Calculated properties

At the PBEsol level, MgRuZn (Imma, No. 74) shows a unit cell volume (12 atoms) of 186.0 Å³.